1. rhombohedral Sr2CuAl [R3m]: r2SCAN+rVV10 elastic constant C11 41.0 GPa, elastic constant C12 19.7 GPa, elastic constant C13 13.9 GPa, elastic constant C33 25.3 GPa, elastic constant C44 6.1 GPa, elastic constant C14 2.9 GPa
2. monoclinic MgRh6Cu [C2/m]: r²SCAN elastic constant C11 356 GPa, elastic constant C12 177 GPa, elastic constant C13 131 GPa, elastic constant C22 309 GPa, elastic constant C23 183 GPa, elastic constant C33 348 GPa
3. orthorhombic Sr2NiAuIn4 [Amm2]: r²SCAN elastic constant C11 89.7 GPa, elastic constant C12 50.0 GPa, elastic constant C13 25.0 GPa, elastic constant C22 96.9 GPa, elastic constant C23 39.9 GPa, elastic constant C33 60.1 GPa
4. monoclinic MnRh3As4 [Pm]: r²SCAN elastic constant C44 59.5 GPa, elastic constant C55 80.1 GPa, elastic constant C66 76.6 GPa, elastic constant C15 7.7 GPa, elastic constant C25 10.1 GPa, elastic constant C35 4.7 GPa
5. hexagonal PdAuAl [P-62m]: r²SCAN elastic constant C11 234 GPa, elastic constant C12 121 GPa, elastic constant C13 147 GPa, elastic constant C33 151 GPa, elastic constant C44 79.8 GPa
6. Gd2Ge2O7 [P1]: r²SCAN elastic constant C44 49.6 GPa, elastic constant C55 32.2 GPa, elastic constant C66 40.2 GPa, elastic constant C14 3.1 GPa, elastic constant C15 -5.7 GPa, elastic constant C16 16.5 GPa
7. tetragonal Pd8Al21 [I4_1/a]: r²SCAN elastic constant C16 3.5 GPa
8. rhombohedral V2GeC [R3m]: r²SCAN elastic constant C11 321 GPa, elastic constant C12 124 GPa, elastic constant C13 149 GPa, elastic constant C33 322 GPa, elastic constant C44 149 GPa, elastic constant C14 -19.9 GPa
9. orthorhombic Y2PtAgGa4 [Amm2]: r²SCAN elastic constant C11 162 GPa, elastic constant C12 87.2 GPa, elastic constant C13 49.1 GPa, elastic constant C22 190 GPa, elastic constant C23 60.5 GPa, elastic constant C33 201 GPa
10. monoclinic Ca2VWO6 [P2_1/c]: r2SCAN+U elastic constant C11 256 GPa, elastic constant C12 126 GPa, elastic constant C13 86.3 GPa, elastic constant C22 260 GPa, elastic constant C23 86.5 GPa, elastic constant C33 305 GPa
11. triclinic BaSbSe2F [P-1]: r2SCAN+rVV10 elastic constant C44 12.2 GPa, elastic constant C55 14.1 GPa, elastic constant C66 15.2 GPa, elastic constant C14 -1.5 GPa, elastic constant C15 2.8 GPa, elastic constant C16 -0.1 GPa
12. orthorhombic YbMgSi [Pnma]: r²SCAN elastic constant C44 48.8 GPa, elastic constant C55 44.1 GPa, elastic constant C66 57.2 GPa